Computed values

| Formula | Symmetry | Case | Functional | Lattice constant a [Å] | Lattice constant c [Å] | Density [g/cm³] | Mean distance to the nearest neighbour [Å] | Shortest distance from Ba to its first shell of neighbours [Å] | Longest distance from Ba to its first shell of neighbours [Å] |
|---|---|---|---|---|---|---|---|---|---|
| Ba2IrNZn | P4/mmm, #123 | ε_[110] = -2%, uniaxial | r²SCAN | 5.788 | 3.771 | 7.184 | 2.603 | 2.894 | 2.894 |